Calculated properties

Crystal, Space group, System, observed, Functional, Result
IrOs3B4, #187, spin polarization neglected, -, r²SCAN, elastic shear modulus 193 GPa; Young's modulus of elasticity 491 GPa
Ti3Si, #86, -, -, r²SCAN, elastic shear modulus 72.0 GPa; Young's modulus of elasticity 183 GPa; Poisson's ratio σ 0.27; calculated density 4.35 g/cm³; bulk modulus 132 GPa; AU 0.05
LiGeBS4, I-4, -, -, r²SCAN, elastic shear modulus 26.1 GPa; Young's modulus of elasticity 65.9 GPa; Poisson's ratio σ 0.26; calculated density 2.72 g/cm³; bulk modulus 46.3 GPa; AU 1.2
InTiHfC, #164, -, -, r²SCAN, elastic shear modulus 102 GPa; Young's modulus of elasticity 245 GPa; Poisson's ratio σ 0.20; calculated density 8.97 g/cm³; bulk modulus 136 GPa; AU 0.08
Ir6RuV, #123, -, -, r²SCAN, elastic shear modulus 231 GPa; Young's modulus of elasticity 571 GPa; Poisson's ratio σ 0.23; calculated density 19.4 g/cm³; bulk modulus 358 GPa; AU 0.22
Au5Sc4Ca, #123, -, -, r²SCAN, elastic shear modulus 37.9 GPa; Young's modulus of elasticity 101 GPa; Poisson's ratio σ 0.33; calculated density 9.94 g/cm³; bulk modulus 99.2 GPa; AU 0.20
Co3TiSc2, #65, -, -, r²SCAN, elastic shear modulus 75.3 GPa; Young's modulus of elasticity 186 GPa; Poisson's ratio σ 0.24; calculated density 5.92 g/cm³; bulk modulus 119 GPa; AU 0.02
Mn3O5B, #55, -, -, r²SCAN+U, elastic shear modulus 52.9 GPa; Young's modulus of elasticity 143 GPa; Poisson's ratio σ 0.35; calculated density 4.57 g/cm³; bulk modulus 161 GPa; AU 1.2
Zn2CoZr6, #189, -, -, r²SCAN, elastic shear modulus 38.6 GPa; Young's modulus of elasticity 103 GPa; Poisson's ratio σ 0.33; calculated density 6.92 g/cm³; bulk modulus 104 GPa; AU 0.38
Al13Ru4, #12, -, -, r²SCAN, elastic shear modulus 82.7 GPa; Young's modulus of elasticity 209 GPa; Poisson's ratio σ 0.26; calculated density 4.87 g/cm³; bulk modulus 147 GPa; AU 0.38
Ga2Pt3Sc, #194, -, -, r²SCAN, elastic shear modulus 65.4 GPa; Young's modulus of elasticity 174 GPa; Poisson's ratio σ 0.33; calculated density 13.3 g/cm³; bulk modulus 169 GPa; AU 0.10
GeSeS, #25, -, GeSeS (β): density = 3.6 g/cm³ (phase obtained by shock compression), r²SCAN+rVV10, elastic shear modulus 13.9 GPa; Young's modulus of elasticity 36.2 GPa; Poisson's ratio σ 0.30; calculated density 4.19 g/cm³; bulk modulus 22.7 GPa; AU 21
Al5As3Se3, #25, -, -, r²SCAN+rVV10, elastic shear modulus 31 GPa; Young's modulus of elasticity 77 GPa
V2Ti3Cr3Li4O16, #1, -, -, r²SCAN, elastic shear modulus 75 GPa; Young's modulus of elasticity 190 GPa
tetragonal AuCsCl3 perovskite, #139, -, -, r²SCAN+rVV10, elastic shear modulus 9.4 GPa; Young's modulus of elasticity 24.5 GPa; Poisson's ratio σ 0.30; calculated density 4.98 g/cm³; bulk modulus 20.3 GPa; AU 0.93
RhPdPt, P3m1, -, -, r²SCAN, elastic shear modulus 87.8 GPa; Young's modulus of elasticity 230 GPa; Poisson's ratio σ 0.31; calculated density 15.2 g/cm³; bulk modulus 204 GPa; AU 0.68
TlSe-type GaInTe2, -, -, -, r²SCAN+rVV10, elastic shear modulus 17 GPa; Young's modulus of elasticity 41 GPa
Au2AgCu, #123, -, -, r²SCAN, elastic shear modulus 28.1 GPa; Young's modulus of elasticity 79.1 GPa; Poisson's ratio σ 0.41; calculated density 14.7 g/cm³; bulk modulus 140 GPa; AU 1.9
Al2Rh4MgSc, #123, -, -, r²SCAN, elastic shear modulus 94.6 GPa; Young's modulus of elasticity 241 GPa; Poisson's ratio σ 0.27; calculated density 7.77 g/cm³; bulk modulus 176 GPa; AU 0.02
L12 CuPd3, -, -, -, r²SCAN, elastic shear modulus 53.0 GPa; Young's modulus of elasticity 145 GPa; Poisson's ratio σ 0.37; calculated density 11.3 g/cm³; bulk modulus 180 GPa; AU 0.98
CuLuO3, #2, -, -, r²SCAN+U, elastic shear modulus 67 GPa; Young's modulus of elasticity 176 GPa
PdVTi2N, #123, -, -, r²SCAN, elastic shear modulus 105 GPa; Young's modulus of elasticity 268 GPa; Poisson's ratio σ 0.27; calculated density 6.68 g/cm³; bulk modulus 198 GPa; AU 0.36
Fe5Ta3HfSb4, #160, -, -, r²SCAN, elastic shear modulus 82 GPa; Young's modulus of elasticity 211 GPa
Ca3AgAu2, Cmmm, -, -, r²SCAN, elastic shear modulus 19.4 GPa; Young's modulus of elasticity 51.5 GPa; Poisson's ratio σ 0.33; calculated density 7.19 g/cm³; bulk modulus 49.9 GPa; AU 0.09